{"compound": "hexagonal MgPdPt", "space_group": "P63/mmc, No. 194", "method": "r²SCAN", "magnitude of e²qQ/h at the Pd site [MHz]": 82.5, "position of the highest-frequency peak in the palladium NQR spectrum [MHz]": 24.7}
{"compound": "wurtzite AlN", "space_group": "P63mc, No. 186", "system": "Ca-Ga pair (Ca_Al–Ga_Al)", "method": "HSE", "remark": "shallow levels aren't counted", "highest stable charge state q_max [e]": 1, "most negative thermodynamically stable charge state [e]": -1}
{"compound": "orthorhombic C4H6MnO5", "space_group": "Pna21, No. 33", "method": "r2SCAN+U+rVV10", "magnetization M [μB per atom]": 0.00}
{"compound": "orthorhombic Bi(HSeO3)(SeO3)", "space_group": "Cmc21, No. 36", "method": "r2SCAN+rVV10", "Bi 6s orbital occupancy per atom": 1.8, "mean energy of the filled bismuth 6s states measured from the valence band edge [eV]": -7.89, "Bi 6p orbital occupancy per atom": 1.3, "mean energy of the filled bismuth 6p states measured from the valence band edge [eV]": -3.69, "H 1s orbital occupancy per atom": 0.3, "mean energy of the filled hydrogen 1s states measured from the valence band edge [eV]": -6.63}
{"compound": "monoclinic Sc2Fe2GeSiC", "space_group": "Cm, No. 8", "method": "r²SCAN", "ρλ along the worst axis [×10⁻¹⁶ Ω m²]": 42.0}
{"compound": "HgAsP", "space_group": "R3m", "method": "r2SCAN+rVV10", "formation enthalpy [eV per atom]": 0.06}
{"compound": "cubic ZnMn2Se4(100) surface", "space_group": "Fd-3m, No. 227", "system": "terminated by a half layer of Zn over 2 Se", "method": "r²SCAN", "work function [eV]": 5.46}
{"compound": "α-Ca2P2O7", "method": "HSE", "theoretical energy band gap [eV]": 7.45, "observed": "Ca2P2O7 (phase not stated): optical gap 8.3 eV"}
{"compound": "trigonal NaSrInF6", "space_group": "P312, No. 149", "system": "in the unit cell of NaSrGaF6", "method": "HSE06+BSE", "binding energy of the lowest Q = 0 exciton [eV]": 2.185, "lowest bright exciton energy [eV]": 5.987, "real part of the complex refractive index at 589 nm with excitonic effects": 1.520}
{"compound": "monoclinic CsNaMnBr4", "space_group": "P21/m, No. 11", "method": "r2SCAN+U+rVV10", "Cs-site Vzz [×10²¹ V/m²]": -4.11, "EFG asymmetry (Cs)": 0.35, "magnitude of e²qQ/h at the Cs site [MHz]": 0.341, "position of the highest-frequency peak in the cesium NQR spectrum [MHz]": 0.072, "Na-site Vzz [×10²¹ V/m²]": -0.65, "EFG asymmetry (Na)": 0.47}
{"compound": "trigonal TlPbNdBr6", "space_group": "P-31c, No. 163", "method": "r2SCAN+rVV10", "remark": "4f levels left out", "theoretical energy band gap [eV]": 3.74}
{"compound": "magnesium silicide (111)/hexagonal cadmium selenide (0001)A interface", "method": "r2SCAN+rVV10", "work of separation W_sep [J/m2]": 1.12, "closest atomic contact across the interface [Å]": 2.61, "interfacial dipole shift [eV]": -1.22}
{"compound": "Rb2AgInI4", "space_group": "P2/m", "method": "PET-MAD-S 1.6 (machine-learned potential)", "lowest ω_opt(Γ) (< 0 if imaginary) [1/cm]": -32.35}
{"compound": "cubic MnGeF6", "space_group": "Fm-3m, No. 225", "method": "r2SCAN+U", "energy above hull (E_hull) [meV atom⁻¹]": 17, "ρ_calc [g/cc]": 3.38}
{"compound": "tetragonal Ta4NiIr", "space_group": "I422, No. 97", "method": "r²SCAN", "remark": "metallic, and in good metals electrons carry most of the heat", "bulk modulus divided by modulus of rigidity": 2.92, "longitudinal wave velocity [km/s]": 4.65, "transverse acoustic velocity [km/s]": 2.26, "mean acoustic wave velocity [km/s]": 2.54, "T_Debye [K]": 297, "minimum phonon thermal conductivity [W/m·K]": 0.79}
{"compound": "monoclinic Mo2O2(PO4)(P2O7)", "space_group": "P21/c, No. 14", "method": "r2SCAN+U", "first-neighbor distance r(P–O) [Å]": 1.49, "first-neighbor distance r(Mo–O) [Å]": 1.65}
{"compound": "hexagonal PrAuGe", "space_group": "P63mc, No. 186", "method": "r²SCAN", "width of the photon-energy range with hyperbolic dispersion [eV]": 0.00, "avg. Im ε_inter for λ from 800 to 2500 nm": 26}
{"compound": "triclinic C10H8Cl3NOS", "space_group": "P-1, No. 2", "method": "r2SCAN+rVV10 shifted to the HSE06 gap", "E_onset (direct absorption, α = 1/μm) [eV]": 4.49, "theoretical energy difference ΔE (absorption onset minus band gap) [eV]": 0.09, "E_onset (direct absorption, α = 10/μm) [eV]": 5.10, "direct contribution to the absorption coefficient at 589 nm [per μm]": 0.00, "ideal PCE at 0.5 μm absorber thickness (direct transitions only) [%]": 0.0}
{"compound": "nickel arsenide (10-10)/ruthenium dioxide (100) interface", "method": "r2SCAN+rVV10", "work of separation W_sep [J/m2]": 1.31, "closest atomic contact across the interface [Å]": 1.76, "Φ(NiAs) − Φ(RuO2) [eV]": -0.687}
{"compound": "trigonal LaMgPt2Ge2", "space_group": "P-3m1, No. 164", "method": "r²SCAN", "theoretical energy band gap [eV]": 0.00}
{"compound": "O63.64Y18.18Hf18.18 glass", "method": "r2SCAN+rVV10", "remark": "a learned potential made the glass; this method failed its lab check; its conductivities tend to be low", "κAF at 100 K [W/m·K]": 0.428, "κAF at 150 K [W/m·K]": 0.586, "κAF at 200 K [W/m·K]": 0.699, "κAF at 250 K [W/m·K]": 0.777, "κAF at 400 K [W/m·K]": 0.897, "κAF at 500 K [W/m·K]": 0.932}
{"compound": "Pd16B3", "space_group": "C2/c", "method": "r²SCAN", "atomic volume [Å³ per atom]": 13.9}
{"compound": "tetragonal Dy5Au2Sb", "space_group": "I4/mcm, No. 140", "method": "r²SCAN", "width of the photon-energy range with hyperbolic dispersion [eV]": 0.00, "avg. Im ε_inter for λ from 800 to 2500 nm": 35}
{"compound": "KYBeTe3", "space_group": "Cmcm", "method": "r2SCAN+rVV10", "energy above hull (E_hull) [meV atom⁻¹]": 55, "cohesive energy (E_coh) [eV per atom]": 3.99, "ρ_calc [g/cc]": 4.57, "ΔEf with SOC [eV per atom]": -1.200}